DFT results

[r2SCAN+rVV10] tetragonal Rb2SeCl4 (space group I4/mmm): hole mass (in the ab plane) = 9.6 m_e, hole mass (along c) = 32 m_e
[mBEEF] hexagonal La-Cu-Ga compound LaCu2Ga (space group P6_3/mmc): density of states within about 0.2 eV of the Fermi level = 0.806 states/eV per atom